Simulation summary

Compound	Symmetry	Method	Result	observed
YNiCuSn2	I-4m2	r²SCAN	V_zz at the Y nucleus 0.63 ×10²¹ V/m²; (V_xx − V_yy)/V_zz at the Y site 0.00; V_zz at the Ni nucleus 0.31 ×10²¹ V/m²; (V_xx − V_yy)/V_zz at the Ni site 0.00; absolute value of eQV_zz/h at the nickel nucleus 1.20 MHz; highest ν_NQR(Ni) 0.598 MHz	-
SiO2(110) [I-42d]/ferroelectric orthorhombic HfO2(100) interface	-	r2SCAN+rVV10	work of separation 3.22 J/m²; shortest nearest-neighbour distance across the interface 1.64 angstrom; interface dipole potential 1.32 eV	-
monoclinic SrTi(PO4)2	C2/m	r²SCAN	energy above the convex hull 0.0 meV per atom; atomization energy per atom 5.95 eV/atom; mass per unit volume 3.48 g/cm3	SrTi(PO4)2 (C2/c): density 3.492 g/cm³ (single crystal, 298 K, X-ray density, single-crystal X-ray diffraction)
rhombohedral Cu2Al5	R-3m	r²SCAN	cell parameter a 2.775 angstrom; lattice parameter c 45.59 angstrom	-